Q: What does r2SCAN+rVV10 give for LaNiP (space group P-6m2)?
A: The volume of the conventional unit cell is 56.88 Å³ and the number of atoms in the cell is 3.